Calculated properties

Hf2 O8 Ta1 Ti1 (space group Pmmm); DFT-LDA; cell volume V: 138.1 Å³; number of formula units Z: 1; volume per atom: 11.51 Å³
Co12 P7 Yb2 (space group P-6); r2SCAN meta-GGA; cell volume V: 246.1 Å³; number of formula units Z: 1
CsPb (space group P42/n); r2SCAN meta-GGA; cell volume V: 1004 Å³; number of formula units Z: 8
Ge2 Nb2 Ti1 (space group P4/mbm); r2SCAN meta-GGA; cell volume V: 164.0 Å³; number of formula units Z: 2
C14 K2 Ni3 Te4 (space group P6/m); r2SCAN meta-GGA; cell volume V (23 atoms): 402.3 Å³
Al4 As1 P1 Sb2 (space group R3m); PET-OMat-S+D3(BJ) (machine-learned potential); cell volume V (hexagonal axes): 602.9 Å³; number of formula units Z: 3; volume per atom: 25.12 Å³
wurtz-kesterite Cu2ZnGeO4; HSE06+D3; cell volume V (Z = 2): 186.6 Å³; volume per atom: 11.66 Å³
Be1 Mg3 Se2 Te2 (space group Pmm2); r2SCAN+rVV10; cell volume V: 215.0 Å³; number of formula units Z: 1
Nb1 Sn2 (space group I4/mcm); DFT (PBEsol); cell volume V (Z = 4): 262.5 Å³
Nb2Ni3 (space group C2/m); HSE06 hybrid DFT; cell volume V: 133.4 Å³; number of atoms in the cell: 10
delafossite cuprous aluminate (space group R-3m); SevenNet-l3i5 (machine-learned potential); cell volume V (hexagonal axes, 12 atoms): 122.7 Å³; volume per atom: 10.22 Å³
Ni5 Sb1 Zn2 (space group Cmmm); r2SCAN meta-GGA; cell volume V: 196.5 Å³; number of formula units Z: 2
C15 ScIr2 (space group Fd-3m); HSE06 hybrid DFT; cell volume V (24 atoms): 396.0 Å³; volume per atom: 16.50 Å³
B1 Mo1 Re1 (space group P4/mbm); DFT (PBE); cell volume V (Z = 4): 143.3 Å³
YPd2Al (space group P63/mmc); DFT (PBEsol); cell volume V (8 atoms): 146.1 Å³
Ba1 Mn2 O6 Tb1 (space group P21/c); r2SCAN+U; cell volume V: 465.6 Å³; number of formula units Z: 4